DFT results

At the r²SCAN level, Hf2Sn (space group I4/mcm) (remark: doubtful: two programs disagree under PBEsol) shows an extinction coefficient at 589 nm of 2.350. At the HSE06 level, the gadolinium gallium oxide GdGaO₃ (space group Pm3̄m, No. 221) (on the lattice of LaGaO3) shows an extinction coefficient at 589 nm of 0.000.